Calculated properties

* O$_{3}$PdSe in C2/m, no. 12, point defect Pd$_{\mathrm{i}}$: r2SCAN+rVV10 with HSE06 band edges zero-phonon line energy E$_{ZPL}$ for capture of an electron by the defect with charge +1 1.13 eV, reorganisation energy λ for electron capture by a centre of charge +1 0.38 eV, mean energy of the phonons coupled to electron capture by a center of charge +1 31 meV, lower-bound Huang-Rhys factor for capture of an electron by the defect with charge +1 12.5, classical barrier for nonradiative electron capture in the +1 charge state 0.36 eV, luminescence peak if a centre of charge +1 captures an electron radiatively 0.75 eV
* AmFe$_{2}$O$_{5}$Ra in P4/nmm, no. 129: r2SCAN+U volume per atom 14 Å³/atom